Calculated properties

Crystal, Symmetry, Functional, Remark, Result
Tb4Si3S12, P21/c, r²SCAN, -, unit cell volume (76 atoms) 1759 Å³; volume per atom 23.15 Å³
Sn2STe, P4/mmm, GGA-PBE, -, unit cell volume 117.2 Å³; number of formula units Z 1; volume per atom 29.31 Å³
HfZrTiTe6, P312, BEEF-vdW, -, cell volume (Z = 1) 279.1 Å³
Y3Mg, P4/mmm, r²SCAN, -, volume of the unit cell (4 atoms) 123.2 Å³; volume per atom 30.80 Å³
WMo, Cmmm, r²SCAN, -, volume of the unit cell 63.11 Å³; number of formula units Z 2
hcp elemental erbium, -, MACE-MPA-0 (machine-learned potential), not the ground state, unit cell volume (2 atoms) 61.09 Å³
Y2Au2Zn2Hg, C2/m, GGA-PBEsol, -, cell volume V (Z = 2) 278.3 Å³; volume per atom 19.88 Å³
w-indium mononitride, -, PBEsol+D3(BJ), -, unit cell volume (Z = 2) 60.49 Å³